crystal  symmetry  theory  ratio of the lowest phonon gap's upper edge to its lower (1 if there is no gap) by a learned potential  zero-point energy by a learned potential [meV per atom]  vibrational entropy at 298 K by a learned potential [J/(mol K)]
yttrium molybdate (Y2Mo3O12)  R-3c, No. 167  a learned potential, harmonic, on a structure that the potential relaxed and DFT didn't  2.16  68.7  423
tantalum monophosphide (TaP)  P63/mmc, No. 194  a learned potential, harmonic, on a structure that the potential relaxed and DFT didn't  1.68  45.9  51.6
InGaSb4  Cm, No. 8  a learned potential, harmonic, on a structure that the potential relaxed and DFT didn't  1  22.9  256.2
trirutile Ta2VO6  -  a learned potential, harmonic, on a structure that the potential relaxed and DFT didn't  1  69.3  171.0